With DFT-r2SCAN, we obtain for C4TaTi4 (I4/m) a redness minus yellowness (a* − b*) of -5.7.